According to r²SCANh, orthorhombic KCN (space group Pmmn) (remark: in the model cell's axes, which needn't be the real crystal's) has a single-crystal elastic constant C11 of 27.8 GPa, a single-crystal elastic constant C12 of 3.9 GPa, a single-crystal elastic constant C13 of 20.1 GPa, a single-crystal elastic constant C33 of 39.9 GPa, a single-crystal elastic constant C44 of 3.1 GPa and a single-crystal elastic constant C66 of 4.6 GPa.
At the r²SCAN+U level, CoInTeO6 (space group P312) (at T = 600 K) shows a lattice thermal conductivity along the a axis within a single 100 nm grain of 6.3 W m⁻¹ K⁻¹, a lattice thermal conductivity κ_L of an individual 100 nm crystallite along the b axis of 6.3 W m⁻¹ K⁻¹ and a c-axis lattice thermal conductivity of a single 100 nm grain of 5.4 W m⁻¹ K⁻¹.
According to r2SCAN meta-GGA, KNaAmNbO5 (space group P4/nmm) has a maximum spin moment within an atomic sphere of 5.54 μB.
According to Meep, on r²SCAN with the gap of HSE06, NaPb2IO6 (space group Pa-3) has a WGP extinction ratio at λ = 193 nm of 36.0 dB and a WGP transmittance T at λ = 193 nm of 21 %.
According to r2SCAN meta-GGA, SrGaAl intermetallic (space group P4/nmm) has a ħω_p of 2.60 eV, a r.m.s. Fermi speed of 5.88 ×10⁵ m/s, an electrical resistivity times electron MFP of 47.1 ×10⁻¹⁶ Ω m², a ħω_p,min of 1.05 eV, a ħω_p (max) of 3.10 eV and a ρλ product along the best axis of 34.4 ×10⁻¹⁶ Ω m².
According to r2SCAN meta-GGA, a (110) slab of Si2ON2 (space group Cmc21) (SiN termination above O, from the bulk band edges) has a surface electron affinity χ of 1.50 eV.
At the r2SCAN meta-GGA level, CoPSe (space group Pca21) shows an elastic constant C11 of 347 GPa, an elastic constant C12 of 43.1 GPa, an elastic constant C13 of 42.3 GPa, an elastic constant C22 of 327 GPa, an elastic constant C23 of 38.8 GPa and an elastic constant C33 of 354 GPa.
At the r²SCAN with HSE06 band edges level, a Cd-on-Na antisite (Cd_Na) in sodium cadmium arsenide (NaCdAs) (space group Pnma) shows a transition level ε(1+/0) measured from the VBM of 0.23 eV and a transition level ε(1+/0) measured down from the CBM of 0.00 eV.
At the r2SCAN meta-GGA level, La4CuN2 (space group Cmcm) shows a density of states at the Fermi level of 0.61 per eV per atom.
According to r²SCAN+rVV10, yttrium indium selenide (Y8InSe4) (space group I4/m) has an interband ε_2 at 0.5 eV of 41, an interband ε_2 at 0.75 eV of 39, an interband ε_2 at 1 eV of 28, an interband ε_2 at 1.25 eV of 21, an interband ε_2 at 1.5 eV of 16 and an interband ε_2 at 2 eV of 12.
At the r2SCAN meta-GGA level, LaMnSbO (space group P4/nmm) shows a root-mean-square displacement of oxygen along the c axis at 298 K of 0.102 angstrom and a u_rms of O perpendicular to c at 298 K of 0.083 angstrom.
At the r²SCAN + spin-orbit coupling level, holes in rock-salt ZnO (space group Fm-3m) shows a thermoelectric power at 300 K and a carrier density of 1e+18 cm⁻³ of 787 uV/K, a thermoelectric power at 300 K and a carrier density of 1e+19 cm⁻³ of 588 uV/K, a thermoelectric power at 300 K and a carrier density of 1e+20 cm⁻³ of 391 uV/K and a thermoelectric power at 300 K and a carrier density of 1e+21 cm⁻³ of 203 uV/K.
According to r2SCAN meta-GGA, NaMnBi (space group P4/nmm) has a site-averaged Mn spin moment (incl. induced contributions) of 4.63 μB.
According to r²SCAN+rVV10, CsBiSiS4 (space group P21/c) has an average electron effective mass of 1.10 m_0.
According to r2SCAN meta-GGA, CaMn2PN (space group Cmcm) (at T = 600 K) has a lattice thermal conductivity along the a axis within a single 100 nm grain of 4.0 W m⁻¹ K⁻¹, a lattice thermal conductivity κ_L of an individual 100 nm crystallite along the b axis of 3.5 W m⁻¹ K⁻¹ and a c-axis lattice thermal conductivity of a single 100 nm grain of 4.8 W m⁻¹ K⁻¹.
In experiments on Mg2Sn (Fm-3m), the shear modulus is 34.2 GPa (Voigt average from measured stiffnesses). According to r2SCAN meta-GGA, antifluorite Mg2Sn (space group Fm-3m) has a shear elastic modulus of 36.5 GPa and a Young modulus of 86.7 GPa.